Within r2SCAN with HSE06 band edges, P_C in B2CS [I-42d, no. 122] is found to have a transition level above valence band (+1/0) of 2.15 eV and a transition level below conduction band (+1/0) of 0.07 eV.
Within r2SCAN+rVV10 with HSE06 band edges, Co_Te in Bi2WO10Te2 [C2/c, no. 15] (remark: further charges may be stable) is found to have a transition level above valence band (+1/0) of 0.53 eV, a transition level below conduction band (+1/0) of 3.38 eV, a transition level above valence band (0/-1) of 1.05 eV, a transition level below conduction band (0/-1) of 2.85 eV, a transition level above valence band (-1/-2) of 2.12 eV and a transition level below conduction band (-1/-2) of 1.78 eV.
Within DD-RSH-CAM, O vacancy in cristobalite-type BPO4 [I-4] is found to have a transition level above valence band (+2/+1) of 4.10 eV, a transition level below conduction band (+2/+1) of 8.32 eV, a transition level above valence band (+1/0) of 4.76 eV and a transition level below conduction band (+1/0) of 7.66 eV.
Within DD-RSH-CAM, H_i in GeTe2O6 [P2_1/c, no. 14] is found to have a transition level above valence band (+1/0) of 4.46 eV, a transition level below conduction band (+1/0) of 2.36 eV, a transition level above valence band (0/-1) of 5.24 eV and a transition level below conduction band (0/-1) of 1.58 eV.